Simulation summary

rhombohedral CuS2Sc5Se6 (R3m); DFT (r2SCAN); volume of the unit cell (hexagonal axes): 987.2 Å³; number of formula units Z: 3